DFT results

Crystal; Symmetry; Method; Result
Co3CuNi; No. 8; r2SCAN+rVV10; conventional cell volume (Z = 2) 107.5 Å³
Bi2AsS2; No. 12; r2SCAN+rVV10; "conventional cell volume 514.4 Å³; number of formula units Z 4"
Ca2MgHg3O6; No. 12; HSE; "conventional cell volume 384.5 Å³; number of formula units Z 2; volume per atom 16.02 Å³"
Ta2W5; No. 12; GGA-PBEsol; conventional cell volume (14 atoms) 226.1 Å³
HfMoCN; No. 156; DFT-LDA; conventional cell volume (Z = 1) 43.04 Å³
Cd2HgBe2S5; No. 160; GAM; "conventional cell volume (hexagonal axes) 661.0 Å³; number of atoms in the cell 30; volume per atom 22.03 Å³"
PrInO3; No. 185; r²SCAN; conventional cell volume (Z = 6) 461.1 Å³
K2Be5H12; No. 81; r²SCAN; "conventional cell volume 221.3 Å³; number of atoms in the cell 19"